DFT results

According to PBE+U, cubic quadruple perovskite NdMn₇O₁₂ has a unit cell volume of 432.8 Å³, a number of atoms in the cell of 40 and a volume per atom of 10.82 Å³.